First-principles data

- tetragonal MoNbGeSi3 [P4mm, No. 99]: r2SCAN net magnetic moment μ 0.00 μB per atom
- orthorhombic MoZnMgO4 [Imma, No. 74]: r2SCAN+U net magnetic moment μ 0.00 μB per atom
- monoclinic Ga3Mn4Nb2C3 [C2/m, No. 12]: r2SCAN (remark: the magnetic order is undecided) net magnetic moment μ 0.00 μB per atom
- monoclinic GeSi17C18 [Pm, No. 6]: HSE06+D3 net magnetic moment μ 0.00 μB per atom
- orthorhombic FeLi3O3 [Pnma, No. 62]: r2SCAN+U net magnetic moment μ 0.00 μB per atom
- NiMoF6 [R-3], +2.4% uniaxial strain along [0001], other dimensions held: PBEsol net magnetic moment μ 0.00 μB per atom
- orthorhombic Co5Fe2YB2 [Cmmm, No. 65]: r2SCAN (remark: the magnetic order is undecided) net magnetic moment μ 0.00 μB per atom
- η-Mn3N2 [I4/mmm]: r2SCAN net magnetic moment μ 0.00 μB per atom
- orthorhombic ZnEu2BaO5 [Pnma, No. 62]: r2SCANh (remark: in its own antiferromagnetic order) net magnetic moment μ 0.00 μB per atom
- tetragonal AlCuRuPt [P4_2/mmc, No. 131]: AM05+SOC net magnetic moment μ 0.06 μB per atom
- TaMoSe4 [P-6m2]: r2SCAN+rVV10 net magnetic moment μ 0.12 μB per atom
- tetragonal SnTi3O8 [P-4m2, No. 115]: HSE06 net magnetic moment μ 0.00 μB per atom
- orthorhombic Cr2SiO4 [Fddd, No. 70]: BEEF-vdW (remark: in its own antiferromagnetic order) net magnetic moment μ 0.00 μB per atom
- tetragonal InAgZr6 [I-4m2, No. 119]: r2SCAN net magnetic moment μ 0.00 μB per atom
- Ag2Cu2O2(SeO3) [P21/m]: r2SCAN+rVV10 net magnetic moment μ 0.00 μB per atom
- orthorhombic Pd4Mg9Y11 [Cmmm, No. 65]: r2SCAN net magnetic moment μ 0.04 μB per atom
- BiSc4Te3 [P63/mmc]: r2SCAN net magnetic moment μ 0.00 μB per atom
- NiPt8Cu2 [C2/m]: r2SCAN net magnetic moment μ 0.17 μB per atom
- rhombohedral SrNi3C4O12 [R32, No. 155]: r2SCAN+U net magnetic moment μ 0.10 μB per atom
- triclinic SrSc2Se4O12 [P-1, No. 2]: r2SCANh net magnetic moment μ 0.00 μB per atom
- triclinic W5Zn4CuBa10O30 [P-1, No. 2]: r2SCAN+U net magnetic moment μ 0.02 μB per atom
- orthorhombic CrCl2 [Cmc2_1, No. 36]: r2SCAN+rVV10 net magnetic moment μ 0.00 μB per atom
- SnNbCl6 [C2/m]: r2SCAN+rVV10 net magnetic moment μ 0.12 μB per atom
- Zn2Mo3O8 [P63mc]: r2SCAN+U net magnetic moment μ 0.00 μB per atom
- monoclinic NiMgBaF7 [P2_1/c, No. 14]: r2SCAN+U net magnetic moment μ 0.10 μB per atom
- rhombohedral MnZnBi2O6 [R3, No. 146]: r2SCAN+U net magnetic moment μ 0.00 μB per atom
- tetragonal Co7Fe [P4/mmm, No. 123]: r2SCAN net magnetic moment μ 1.94 μB per atom
- tetragonal Zn3Au4Mn [P4/mmm, No. 123]: r2SCAN net magnetic moment μ 0.54 μB per atom
- tetragonal Sn2PdTl2Cs2Te9 [P4_2/mcm, No. 132]: r2SCAN+rVV10 net magnetic moment μ 0.00 μB per atom
- orthorhombic NaK2SbSe2S2 [Fmm2, No. 42]: r2SCAN+rVV10 net magnetic moment μ 0.00 μB per atom
- tetragonal MnNb5 [P4/mmm, No. 123]: r2SCAN net magnetic moment μ 0.21 μB per atom
- cubic PtCo4Mo [F-43m, No. 216]: WC net magnetic moment μ 0.46 μB per atom